First-principles data

crystal; space group; theory; result
CuGaO3SSr2; P4/nmm; DFT-r2SCAN; "volume of the unit cell 234.4 Å³; number of formula units Z 2"
Ti4N4SO; Cm; DFT-r2SCAN; "volume of the unit cell 334.7 Å³; number of atoms in the cell 20; volume per atom 16.73 Å³"
LiCaBO3 (lithium calcium borate); P-62m; DFT-r2SCAN; "volume of the unit cell 208.3 Å³; number of atoms in the cell 18"
Cs2H4AsPO8; C2; MACE-MPA-0 (machine-learned potential); volume of the unit cell (Z = 2) 524.2 Å³